DFT results

| compound | space group | functional | cell volume V [Å³] | number of atoms in the cell |
|---|---|---|---|---|
| B2 TiRu | Pm-3m | r²SCAN-L | 29.10 | 2 |